Calculated properties

formula	space group	functional	mean Zn–neighbor distance (2 nearest neighbors) [angstrom]	mean Cd–neighbor distance (2 nearest neighbors) [angstrom]
Ba4Ca4Zn3Cd	Cm	r2SCAN	2.692	2.839